First-principles data

1. Pb3ZrTi2O9 (lead zirconium titanium oxide) in Cmm2: r2SCAN+rVV10 (remark: doubtful: it relaxed to a cell whose proportions differ from the given one's by over 8%) volume of the unit cell (30 atoms) 398.2 Å³, volume per atom 13.27 Å³
2. MnI2·4H2O in P4/m: r2SCAN+rVV10 unit cell volume 214.3 Å³, number of atoms in the cell 15, volume per atom 14.29 Å³
3. Eu-Mg compound EuMg5 in P6/mmm: SevenNet-l3i5 (machine-learned potential) volume of the unit cell 161.9 Å³, number of formula units Z 1, volume per atom 26.99 Å³
4. Be3Mn4Si3O12S in P-43n: PBE+U cell volume V 589.7 Å³, number of formula units Z 2
5. Ir2OS3 in Pnma: r2SCAN+rVV10 cell volume (24 atoms) 361.9 Å³
6. Mg2ZnN2 (magnesium zinc nitride) in I4/mmm: LDA volume of the unit cell (Z = 2) 117.2 Å³, volume per atom 11.72 Å³
7. Ni-Ga-Sn compound Ni3GaSn2 in P6/mmm: r2SCAN unit-cell volume (Z = 1) 96.78 Å³, volume per atom 16.13 Å³
8. Sc2Al3Si (scandium aluminum silicide) in Amm2: r2SCAN volume of the conventional unit cell (12 atoms) 218.2 Å³, volume per atom 18.18 Å³
9. LiAs3O4Cl2 in P1: r2SCAN cell volume V 332.6 Å³, number of formula units Z 2
10. MgZnO2 in I41/amd: MACE-MPA-0 (machine-learned potential) unit cell volume 158.5 Å³, number of atoms in the cell 16
11. HgNpGe2O8 in C2/m: r2SCAN cell volume V 401.0 Å³, number of atoms in the cell 24
12. Ba3RhSe5 in P21/m: r2SCAN unit cell volume 2252 Å³, number of atoms in the cell 72, volume per atom 31.28 Å³